DFT results

Crystal, Space group, Functional, Remark, Result
CoAl₂Si₂, C2/m, DFT-r2SCAN, -, volume of the conventional unit cell (20 atoms) 278.3 Å³
ScTaCo, P4/nbm, DFT-r2SCAN, -, volume of the conventional unit cell 399.0 Å³; number of formula units Z 8
ZnO, I4/m, DFT-HSE06, -, volume of the conventional unit cell (16 atoms) 228.8 Å³
YMnC, P4₂/mmc, PET-OMat-S (machine-learned potential), not the ground state, volume of the conventional unit cell (Z = 2) 97.03 Å³